DFT results

When Al4NPAs2 [P-42m, #111] is calculated with PET-MAD-S 1.6 (machine-learned potential), the cell volume (8 atoms) is 147.4 Å³.
We ran PET-MAD-S 1.6 (machine-learned potential) on Al2AsBi [P3m1, #156] and found that its cell volume is 109.6 Å³ and its number of atoms in the cell is 4.
When kesterite-type copper zinc germanium sulfide is calculated with r2SCAN, the cell volume is 296.5 Å³, the number of atoms in the cell is 16 and the volume per atom is 18.53 Å³.
When Zn2Ge2P3As [C2] is calculated with LDA, the cell volume is 316.9 Å³ and the number of atoms in the cell is 16.
We ran revPBE on CoGa3 [P4_2/mnm, #136] and found that its cell volume (16 atoms) is 262.8 Å³.
When 2H-LiNbS2 [P6_3/mmc, #194] is calculated with PET-OMat-S (machine-learned potential), the cell volume (Z = 2) is 128.4 Å³.
We ran HSE06 on ordered Ca3Sn0.5Si0.25Ge0.25O [Pmm2, #25] and found that its cell volume is 435.2 Å³ and its number of atoms in the cell is 20.
When NbFe6Ge4Si2 [P6/mmm] is calculated with r2SCAN (remark: doubtful: this method may have relaxed the cell to another structure than the given one), the cell volume (13 atoms) is 172.5 Å³.
When TiMo3S2Te6 [P3m1, #156] is calculated with rev-vdW-DF2, the cell volume (Z = 1) is 284.6 Å³ and the volume per atom is 23.72 Å³.
When BaSrTi2S6 [P-6m2, #187] is calculated with PBEsol, the cell volume is 214.1 Å³ and the number of formula units Z is 1.
When wolframite-type scandium tantalate [P2/c, #13] is calculated with vdW-DF-cx, the cell volume is 139.1 Å³ and the number of formula units Z is 2.
When TaNbNF7 [Ima2, #46] is calculated with r2SCAN+rVV10, the cell volume (Z = 4) is 568.4 Å³.
We ran r2SCAN on WPt2Au [P4/mmm, #123] and found that its cell volume (4 atoms) is 63.56 Å³.
When Ag3SbSe3Te [R3m] is calculated with r2SCAN, the cell volume (hexagonal axes) is 870.6 Å³ and the number of formula units Z is 3.
We ran r2SCAN on cobalt sulfarsenide [P2_13, #198] and found that its cell volume (Z = 4) is 171.6 Å³.
When MnFeCoNi9 [Amm2, #38] is calculated with PET-OMat-S (machine-learned potential), the cell volume is 265.2 Å³ and the number of atoms in the cell is 24.